First-principles data

Ga2Te3 (space group C2/m)
functional: r2SCAN+rVV10 shifted to the HSE06 gap
n (λ = 589 nm, E nearly ⊥ bc): 3.26
b-axis refractive index at 589 nm: 3.81
refractive index (589 nm, 4° from c): 4.09

C5H9LiO2 (space group P21/c)
functional: r2SCAN+rVV10
conduction-band effective mass: 4.30 m_e